Hf4AlC2N in #194 by r2SCAN => mean Bader charge (Hf) 1.82 e, mean Bader charge (Al) -0.91 e, mean Bader charge (C) -2.22 e, mean Bader charge (N) -1.93 e